m-HfO$_2$, nearest-neighbor C$_{O}$–N$_{O}$ pair by DFT-r2SCAN (remark: a level of C_O–N_O may be missing) -> binding energy E$_b$ for C$_{O}$ (q = +4) + N$_{O}$ (q = -1) → (C$_{O}$–N$_{O}$) (q = +3) (positive if bound) 3.24 eV, binding energy E$_b$ for C$_{O}$ (q = +3) + N$_{O}$ (q = -1) → (C$_{O}$–N$_{O}$) (q = +2) (positive if bound) 2.88 eV, binding energy E$_b$ for C$_{O}$ (q = +2) + N$_{O}$ (q = -1) → (C$_{O}$–N$_{O}$) (q = +1) (positive if bound) 2.52 eV, binding energy E$_b$ for C$_{O}$ (q = -2) + N$_{O}$ (q = -1) → (C$_{O}$–N$_{O}$) (q = -3) (positive if bound) -0.52 eV
InGaZnO$_4$ (P2/m), nearest-neighbor Li$_{Zn}$–V$_{In}$ pair, ordered mixed crystal by DFT-HSE06 (remark: the host may rearrange around Li_Zn–v_In(-1); Li_Zn–v_In can rearrange into a lower defect) -> binding energy E$_b$ for E$_F$ = E$_v$ + E$_g$/2 (positive if bound) 0.26 eV
α-quartz SiO$_2$ (P3$_2$21), nearest-neighbor Mg$_{Si}$–N$_{O}$ pair by DFT-HSE06 (remark: Mg_Si–N_O can rearrange into a lower defect) -> binding energy E$_b$ for E$_F$ = E$_v$ + E$_g$/2 (positive if bound) 0.44 eV
HfZrO4 (Pc), Mg on Hf's site next to Ti on Hf's site, an ordered alloy by DFT-HSE06 (remark: the host may rearrange around Mg_Hf–Ti_Hf(+1); the host may rearrange around Mg_Hf(+1); a lower state of Mg_Hf(+1) may be missing) -> binding energy E$_b$ for Mg$_{Hf}$ (q = +1) + Ti$_{Hf}$ (q = 0) → (Mg$_{Hf}$–Ti$_{Hf}$) (q = +1) (positive if bound) 0.36 eV
GaN, nearest-neighbor B$_{Ga}$–H$_{i}$ pair by DFT-r2SCAN -> binding energy E$_b$ for B$_{Ga}$ (q = 0) + H$_{i}$ (q = +1) → (B$_{Ga}$–H$_{i}$) (q = +1) (positive if bound) 1.46 eV
beta-Ga$_2$O$_3$, nearest-neighbor F$_{O}$–S$_{O}$ pair by DFT-r2SCAN -> binding energy E$_b$ for F$_{O}$ (q = +1) + S$_{O}$ (q = +2) → (F$_{O}$–S$_{O}$) (q = +3) (positive if bound) -0.50 eV, binding energy E$_b$ for F$_{O}$ (q = +1) + S$_{O}$ (q = 0) → (F$_{O}$–S$_{O}$) (q = +1) (positive if bound) 0.12 eV
4H-SiC, nearest-neighbor Ti$_{Si}$–H$_{i}$ pair by DFT-r2SCAN -> binding energy E$_b$ for Ti$_{Si}$ (q = 0) + H$_{i}$ (q = +1) → (Ti$_{Si}$–H$_{i}$) (q = +1) (positive if bound) 0.91 eV, binding energy E$_b$ for Ti$_{Si}$ (q = 0) + H$_{i}$ (q = -1) → (Ti$_{Si}$–H$_{i}$) (q = -1) (positive if bound) 0.74 eV
hexagonal La$_2$O$_3$, nearest-neighbor N$_{O}$–Y$_{La}$ pair by DFT-r2SCAN (remark: the host may rearrange around N_O–Y_La(+5); N_O–Y_La(+5) may not be converged; the host may rearrange around N_O(+5); N_O(+5) may not be converged) -> binding energy E$_b$ for N$_{O}$ (q = +5) + Y$_{La}$ (q = 0) → (N$_{O}$–Y$_{La}$) (q = +5) (positive if bound) 0.64 eV
Si, nearest-neighbor Ge$_{Si}$–Fe$_{i}$ pair by DFT-HSE06 -> binding energy E$_b$ for Ge$_{Si}$ (q = 0) + Fe$_{i}$ (q = +1) → (Ge$_{Si}$–Fe$_{i}$) (q = +1) (positive if bound) -0.01 eV, binding energy E$_b$ for Ge$_{Si}$ (q = 0) + Fe$_{i}$ (q = 0) → (Ge$_{Si}$–Fe$_{i}$) (q = 0) (positive if bound) -0.04 eV
α-Al2O3 (R-3c), Ca on Al's site next to Ga on Al's site by DFT-HSE06 (remark: some electrons of Ca_Al–Ga_Al(-3) may be the host's own; some electrons of Ga_Al(-2) may be the host's own) -> binding energy E$_b$ for Ca$_{Al}$ (q = -1) + Ga$_{Al}$ (q = -2) → (Ca$_{Al}$–Ga$_{Al}$) (q = -3) (positive if bound) -0.56 eV
ZnO, nearest-neighbor Ag$_{Zn}$–Cl$_{O}$ pair by DFT-HSE06 -> binding energy E$_b$ for Ag$_{Zn}$ (q = 0) + Cl$_{O}$ (q = +1) → (Ag$_{Zn}$–Cl$_{O}$) (q = +1) (positive if bound) 0.42 eV, binding energy E$_b$ for Ag$_{Zn}$ (q = -1) + Cl$_{O}$ (q = +1) → (Ag$_{Zn}$–Cl$_{O}$) (q = 0) (positive if bound) 0.81 eV